intermetallic NaGa3 (I-4m2) / r²SCAN / volume of the conventional unit cell (Z = 2) 182.8 Å³